Computed values

When fluorite-type PtSn2 is calculated with r2SCAN, the vibrational entropy (50 K) is 20.1 J/(mol K), the vibrational entropy (100 K) is 54.0 J/(mol K), the vibrational entropy (200 K) is 99.9 J/(mol K), the vibrational entropy (298 K) is 128.7 J/(mol K), the vibrational entropy (600 K) is 180.3 J/(mol K) and the vibrational entropy (1000 K) is 218.1 J/(mol K).